DFT (r2SCAN) run on Ga2Ge3N4 (No. 1) finished: cell volume V = 995.8 Å³, number of atoms in the cell = 72
revPBE+D3(BJ) run on zinc-blende gallium antimonide (No. 216) finished: cell volume V = 227.9 Å³, number of atoms in the cell = 8, volume per atom = 28.49 Å³
DFT (PBEsol) run on Zn4La4SiGe3 (No. 44) finished: volume of the conventional unit cell (24 atoms) = 532.1 Å³
PET-MAD-S 1.6 (machine-learned potential) run on Bi2SSe2 (No. 12) finished: unit cell volume = 600.4 Å³, number of formula units Z = 4, volume per atom = 30.02 Å³